Computed values

cristobalite-type GeO<sub>2</sub> (P4<sub>1</sub>2<sub>1</sub>2, tetragonal); r2SCAN; n(Ge 4s) per atom summed over filled states: 0.5; band center ε_4s − E<sub>VBM</sub> of occupied Ge states: -7.19 eV; n(Ge 4p) per atom summed over filled states: 0.9; band center ε_4p − E<sub>VBM</sub> of occupied Ge states: -3.75 eV; n(O 2p) per atom summed over filled states: 5.0; band center ε_2p − E<sub>VBM</sub> of occupied O states: -1.95 eV
ordered HgSe<sub>0.5</sub>Te<sub>0.5</sub> (I-42d, tetragonal); r2SCAN; mean atomic volume: 32.5 Å³/atom
TlYVCl<sub>6</sub> (P-31c, trigonal); r2SCAN+U+rVV10; E above hull: 41 meV per atom; volumetric mass density: 3.51 g cm⁻³; formation energy with SOC: -1.926 eV/atom
ScCuAl (Amm2, orthorhombic); r2SCAN; magnetization M: 0.00 μ_B/atom
MgPt2P (Pnma); r2SCAN; small-sphere absorption in water over the 400–700 nm range: 13 μm²/μm³; small-sphere absorption in water over the 700–1350 nm range: 6.1 μm²/μm³
Zr<sub>3</sub>Ti<sub>3</sub>Ge<sub>2</sub>As (P-62m, hexagonal), +1% biaxial strain in the (0001) plane; PBEsol; computed band gap: 0.00 eV
Ga(IO<sub>3</sub>)<sub>3</sub> (P6<sub>3</sub>, hexagonal), n-type conduction; r2SCAN with spin–orbit coupling; Seebeck coefficient S at T = 600 K and doping concentration 1e+18 cm⁻³: -698 μV/K; Seebeck coefficient S at T = 600 K and doping concentration 1e+19 cm⁻³: -500 μV/K; Seebeck coefficient S at T = 600 K and doping concentration 1e+20 cm⁻³: -302 μV/K; Seebeck coefficient S at T = 600 K and doping concentration 1e+21 cm⁻³: -108 μV/K
Cu<sub>2</sub>GeSe<sub>3</sub> (Fdd2, orthorhombic), at 6 GPa; vdW-DF-cx; computed band gap: 0.00 eV; vs experimental value: Cu2GeSe3 (Imm2) at ambient pressure: band gap 0.8 eV (thermal gap)
MgRhSn3 (C2/m); r2SCAN; density of states at the Fermi level: 0.31 per eV per atom
MnFe5Co6 (Immm); r2SCAN; avg. Bader vol. (Mn): 10.7 Å3; avg. Bader vol. (Fe): 11.0 Å3; avg. Bader vol. (Co): 12.1 Å3
BaCaNi (C2/m, monoclinic); r2SCAN+rVV10; avg. Bader vol. (Ba): 38.2 Å3; avg. Bader vol. (Ca): 35.3 Å3; avg. Bader vol. (Ni): 30.3 Å3
C<sub>8</sub>H<sub>9</sub>NOS (P-1, triclinic), at 1.5 GPa; LDA; computed band gap: 3.17 eV